DFT results

At the r2SCAN meta-GGA level, BaReO3 (space group C2/m) (no spin) shows a theoretical min. direct gap of 0.82 eV.

At the HSE06 hybrid DFT level, ZnIn<sub>2</sub>Cl<sub>4</sub> (space group Pnma) shows a theoretical min. direct gap of 4.11 eV.